Computed values

| Crystal | Symmetry | Functional | Result |
|---|---|---|---|
| Ti11Pt4Zn9 | Cmmm | r²SCAN | nearest neighbours (Ti–Pt) 2.60 Å; nearest neighbours (Zn–Zn) 2.68 Å; nearest neighbours (Ti–Zn) 2.71 Å; nearest neighbours (Pt–Zn) 2.76 Å |
| cubic CrMnRuSi | F-43m | r²SCAN | nearest neighbours (Cr–Mn) 2.55 Å; nearest neighbours (Cr–Si) 2.55 Å; nearest neighbours (Mn–Ru) 2.55 Å |
| tetragonal Sr₃LaMn₄O₁₂ | P-42m | r2SCAN+U | nearest neighbours (Mn–O) 1.92 Å; nearest neighbours (La–O) 2.55 Å; nearest neighbours (Sr–O) 2.59 Å |
| MnV(P2O7)2 | P1 | r2SCAN+U | nearest neighbours (P–O) 1.47 Å; nearest neighbours (V–O) 1.84 Å; nearest neighbours (Mn–O) 1.92 Å |
| monoclinic MgScTa₂N₄ | P2/m | r²SCAN | nearest neighbours (Ta–N) 2.17 Å; nearest neighbours (Mg–N) 2.19 Å; nearest neighbours (Sc–N) 2.22 Å |
| tetragonal La₂YAlO | P4/mmm | r²SCAN | nearest neighbours (Y–O) 2.36 Å; nearest neighbours (La–O) 2.53 Å; nearest neighbours (La–Al) 3.46 Å |
| AgSe | P-1 | r²SCAN | nearest neighbours (Se–Se) 2.45 Å; nearest neighbours (Ag–Se) 2.54 Å |
| Cu4W3MoO16 | P1 | r2SCAN+U | nearest neighbours (Mo–O) 1.75 Å; nearest neighbours (W–O) 1.77 Å; nearest neighbours (Cu–O) 1.94 Å |